InPO4 in Pnma / PBEsol / conventional cell volume (24 atoms): 299.3 Å³ / volume per atom: 12.47 Å³
TiO2 in I4/m / SevenNet-0 (machine-learned potential) / conventional cell volume: 292.3 Å³ / number of formula units Z: 8
Pb2Ta2O7 in C2 / r2SCAN+rVV10 / conventional cell volume (66 atoms): 895.6 Å³
CsYTe2 in P3m1 / r2SCAN+rVV10 / conventional cell volume (8 atoms): 311.4 Å³ / volume per atom: 38.93 Å³
Cr2P3TeO12 in Cc / r2SCAN+U / conventional cell volume (Z = 4): 911.5 Å³
FrGe2F5 in I4/mmm / r2SCAN+SOC / conventional cell volume (16 atoms): 275.1 Å³
LiAlS2 in I-42d / LDA / conventional cell volume: 305.2 Å³ / number of atoms in the cell: 16
ZrSe2S in P21/m / HSE06 / conventional cell volume: 194.4 Å³ / number of atoms in the cell: 8